[DFT (r2SCAN)] FeNi2Ga3 (P4/mmm): cell volume (Z = 1) = 73.74 Å³, volume per atom = 12.29 Å³
[PBE+D3(BJ)] MoSSe (P63mc): cell volume (6 atoms) = 110.5 Å³
[r2SCAN+rVV10] Rb2Tl3AgBr6 (C2/m): cell volume = 828.7 Å³, number of atoms in the cell = 24, volume per atom = 34.53 Å³
[vdW-DF3-opt2] La6Al3ZnCd2 (Cmmm): cell volume = 663.6 Å³, number of atoms in the cell = 24
[MACE-MPA-0+D3(BJ) (machine-learned potential)] ScY3Ga2N6 (P3m1): cell volume (12 atoms) = 182.4 Å³, volume per atom = 15.20 Å³
[DFT (r2SCAN)] Cu2O (Cmcm): cell volume (Z = 4) = 156.8 Å³
[HSEsol] LiAuC2 (P-6m2): cell volume (4 atoms) = 63.77 Å³
[DFT (r2SCAN)] PdIn2 (Fddd): cell volume = 983.1 Å³, number of atoms in the cell = 48
[DFT-PBEsol] Hf2NS (P4/mmm): cell volume (4 atoms) = 56.08 Å³, volume per atom = 14.02 Å³
[DFT (r2SCAN)] Ti3N (P6222): cell volume (12 atoms) = 165.5 Å³
[DFT (LDA)] NbB4 (C2/m): cell volume (Z = 2) = 88.64 Å³
[DFT (LDA)] HgZnS2 (R3m): cell volume (hexagonal axes, 12 atoms) = 260.8 Å³
[DFT (r2SCAN)] InGa6As7 (R3m): cell volume (hexagonal axes, 42 atoms) = 989.0 Å³
[DFT (r2SCAN)] HfMoP (P-62m): cell volume = 140.5 Å³, number of atoms in the cell = 9, volume per atom = 15.61 Å³
[r2SCAN+U] Fe3CrV2(PO4)6 (P1): cell volume (36 atoms) = 424.8 Å³
[DFT-PBEsol] Au3Ag2 (I4/mmm): cell volume (10 atoms) = 168.1 Å³
[HSEsol] weberite-type Y3TaO7 (C2221): cell volume (Z = 4) = 569.1 Å³, volume per atom = 12.94 Å³
[hybrid DFT (HSE06)] LaPtBiO6 (P312): cell volume = 130.1 Å³, number of formula units Z = 1
[PBE+D3(BJ)] AgAlOSe (Pmm2): cell volume (Z = 1) = 95.31 Å³, volume per atom = 23.83 Å³
[DFT-PBE] BaAgTeF (P4/nmm): cell volume = 205.1 Å³, number of formula units Z = 2
[MACE-MPA-0 (machine-learned potential)] Co8AgPd (C2/m): cell volume (20 atoms) = 245.0 Å³
[PET-OMat-S (machine-learned potential)] Pu2C3-type La2C3: cell volume = 680.2 Å³, number of atoms in the cell = 40
[DFT-PBE] ZrB (Pnma): cell volume = 108.5 Å³, number of formula units Z = 4
[hybrid DFT (HSE06)] ordered CaRu2GeAs0.5P0.5 (Amm2): cell volume (20 atoms) = 346.2 Å³, volume per atom = 17.31 Å³